Simulation summary

## Ti₄ZnGa₃ in #69
r²SCAN results
unit cell volume: 491.5 Å³
number of atoms in the cell: 32

## TiRh₅Zn₂ in #139
r²SCAN results
unit cell volume: 218.7 Å³
number of atoms in the cell: 16

## Sr₃RhC₃P₂N in #6
PBEsol results
unit cell volume (20 atoms): 408.5 Å³

## BaZnIn₃ in #119
PBEsol results
unit cell volume: 270.2 Å³
number of formula units Z: 2

## HfTi₂SiO₈ in #12
PBE results
unit cell volume: 250.5 Å³
number of atoms in the cell: 24

## Sr₄CaGe₃ in #140
r²SCAN results
unit cell volume (Z = 4): 1020 Å³

## MgNi2In4 in R-3m
r2SCAN+rVV10 results
unit cell volume (hexagonal axes): 428.9 Å³
number of atoms in the cell: 21

## Au₃InSn₄ in #164
LDA results
unit cell volume (16 atoms): 376.9 Å³